DFT results

LiNdSe2 (R-3m); r2SCAN+rVV10; conventional cell volume (hexagonal axes) 294.8 Å³; number of formula units Z 3
MnGa2In6 (P-62m); MACE-MPA-0 (machine-learned potential) (remark: doubtful: it relaxed to a cell whose proportions differ from the given one's by over 8%); volume of the conventional unit cell (9 atoms) 209.2 Å³
SrHfPt (P4/nmm); LAK; volume of the unit cell 167.9 Å³; number of atoms in the cell 6
SrY2Te4 (P2/m); r2SCAN+rVV10; unit cell volume 254.5 Å³; number of atoms in the cell 7
wurtzite GaSb (P6_3mc); DFT-PBE; unit cell volume (4 atoms) 119.9 Å³
LiSc2O3 (Cmmm); DFT-r2SCAN; cell volume 244.1 Å³; number of atoms in the cell 24
ScMn2Ga5 (I4/mmm); DFT-r2SCAN; cell volume V 248.6 Å³; number of atoms in the cell 16
SrScZr2N4 (R-3m); DFT-r2SCAN; volume of the conventional unit cell (hexagonal axes) 313.2 Å³; number of atoms in the cell 24; volume per atom 13.05 Å³